Simulation summary

With r2SCAN, we obtain for CaMg₂GaN₃ (No. 8) a largest squared coupling factor for thickness-extensional (TE) vibration of a plate of 6.9 %, a maximum d33 over all orientations of 9.0 pC/N, a maximum longitudinal piezoelectric stress coefficient of 1.39 C/m², a max. g33 over all orientations of 61.8 mV m/N, a hydrostatic charge constant (dh) of 14.9 pC/N and a highest shear piezoelectric constant d of any crystal cut of 17.9 pC/N.